Calculated properties

thorium sesquiselenide (Th2Se3) [P-4m2] by DFT-r2SCAN → bulk modulus 89 GPa
AuBa5P [P21/m] by r2SCAN+rVV10 → bulk modulus 13 GPa
Gd3GaO [Pm-3m] by DFT-r2SCAN → bulk modulus 85 GPa
InRuSc2C [P4/mmm] by DFT-r2SCAN → bulk modulus 136 GPa
Sc3MgNi2 [P4/mmm] by DFT-r2SCAN → bulk modulus 75 GPa
AuLa [Cmcm] by DFT-r2SCAN → bulk modulus 70 GPa
GaZn3Sr2 [Cm] by DFT-r2SCAN → bulk modulus 40 GPa
Fe9Co2Pt [P4/mmm] by DFT-PBEsol → bulk modulus 213 GPa